We ran rigid-ion Morse (force field) on SiGeO4 (space group Cc, no. 9) (remark: doubtful) and found that its cell volume is 452.7 Å³, its number of formula units Z is 4 and its volume per atom is 18.86 Å³.